Computed values

Compound, Space group, Theory, Isochoric heat capacity (50 K) [J/(mol K)], Isochoric heat capacity (100 K) [J/(mol K)], Isochoric heat capacity (200 K) [J/(mol K)], Isochoric heat capacity (298 K) [J/(mol K)], Isochoric heat capacity (600 K) [J/(mol K)], Isochoric heat capacity (1000 K) [J/(mol K)]
3R-CuInO2, -, r2SCAN, 19.6, 39.2, 66.0, 80.0, 93.6, 97.6
O6 Rh2 U1, P4_2/mnm, r2SCAN, 21.6, 64.8, 131.4, 168.3, 207.0, 217.8